r2SCAN+rVV10 predicts that MoVS2Se2 (P-6m2, #187) has a magnetic moment of 1.00 μB per formula unit.
LDA (VWN) gives AuNi2Mn (Pmm2, #25) (remark: another spin order may be lower) a net moment per formula unit of 4.59 μB.
DFT-r2SCAN gives GaTaIr2 (I4/mmm, #139) a total magnetic moment of 0.00 μB/formula unit.
r2SCAN+rVV10 predicts that KSb2Se4 (P-1, #2) has a total magnetic moment of 0.00 μB/formula unit.
r2SCAN+U gives W2MgO6 (Pbcn, #60) (remark: the magnetic order is undecided) a net moment per formula unit of 2.00 μB.
DFT-PBEsol gives beta-lithium orthovanadate a total magnetic moment of 0.00 μB per formula unit.
r2SCAN+rVV10 gives CuI2Br4 (P1, #1) a magnetic moment of 0.00 μB/formula unit.
r2SCAN+rVV10 gives Hg2BOF3 (P21/m) a magnetic moment of 0.00 μB per formula unit.
DFT-r2SCAN predicts that full-Heusler PbPd2Dy (remark: 4f moments left out) has a magnetic moment of 0.00 μB/formula unit.
DFT-r2SCAN gives Zr8C3N4 (C2/m) a total spin moment of 0.00 μB/formula unit.
PBE+U predicts that Ge2VO4 (P42/mbc, #135) has a magnetic moment of 0.00 μB/formula unit.
r2SCAN+rVV10 gives FeP3N6 (P1) a total magnetic moment per formula unit of 0.00 μB.
DFT-PBE gives Ta2OsRh (P4/mmm) a total magnetic moment of 0.00 μB/formula unit.
DFT-PBEsol gives IrBa2O4 (I4/mmm, #139) a net magnetic moment of 0.00 μB per formula unit.
DFT-r2SCAN predicts that LiNb6O12 (P1) (remark: the magnetic order is undecided) has a total spin moment of 0.18 μB per formula unit.
r2SCAN+rVV10 gives BiNd2Sb (R-3m, #166) (remark: 4f moments left out) a magnetic moment of 0.00 μB per formula unit.
DFT-r2SCAN gives MnAlSi (P4/nmm) a magnetic moment of 2.14 μB/formula unit.
r2SCANh predicts that PdBa2O3 (Immm, #71) has a net magnetic moment of 0.00 μB per formula unit.
DFT-r2SCAN gives IrCr2V8 (C2/m, #12) a net magnetic moment of 0.00 μB per formula unit.
DFT-r2SCAN predicts that Au3Ca5 (I4/mcm, #140) has a total magnetic moment per formula unit of 0.00 μB.
r2SCAN+U gives TiF3 (titanium trifluoride) (Pm, #6) a magnetic moment per formula unit of 1.0 μB.
TM predicts that Mn2Co2Ni5 (C2/m) (remark: another spin order may be lower) has a net magnetic moment of 13.57 μB per formula unit.
DFT-r2SCAN predicts that BiPbRh2Cs (I4mm, #107) has a magnetic moment of 0.00 μB/formula unit.
DFT-r2SCAN gives CoNi2SiS4 (C2, #5) a total spin moment per formula unit of 0.00 μB.
r2SCAN+rVV10 predicts that GaS (gallium(II) sulfide) (C2/c, #15) has a net moment of 0.00 μB/formula unit.
DFT-r2SCAN predicts that TcUC2 (Pnma, #62) has a net moment per formula unit of 1.09 μB.
DFT-r2SCAN gives AlGd (Cmcm, #63) a total magnetic moment per formula unit of 0.00 μB.
DFT-r2SCAN predicts that IrCr4V5 (P4/mmm, #123) has a total magnetic moment of 1.25 μB/formula unit.
LDA+SOC predicts that cubic perovskite barium ruthenate has a magnetic moment per formula unit of 1.13 μB.
DFT-r2SCAN predicts that Ru3Sn4As3 (Im-3m) has a total spin moment of 0.00 μB/formula unit.
DFT-PBEsol gives CoFe3 (Pmma, #51) a magnetic moment per formula unit of 9.02 μB.
DFT-HSE06 gives BaLi2GeS4 (I-42m, #121) a net moment of 0.00 μB/formula unit.